At the rev-vdW-DF2 level, rhombohedral NiSnCl6 (R3) shows a cell volume V (hexagonal axes, Z = 3) of 569.0 Å³.

According to PBE, trigonal Ba2NiF6 (P-3m1) has a cell volume V (Z = 1) of 133.9 Å³.

At the r2SCAN level, gamma-MgH2 (Pbcn) shows a cell volume V (12 atoms) of 117.6 Å³.

At the r2SCAN level, tetragonal IrCuCdGa (I-4m2) shows a cell volume V of 119.6 Å³ and a number of formula units Z of 2.